First-principles data

ordered ZnS0.5Se0.5 [R3m, #160] was studied in r2SCAN+D3(BJ) (remark: doubtful: it includes the strain energy of another functional's geometry), where its energy per atom referenced to the Cm structure equals -1.48 meV/atom.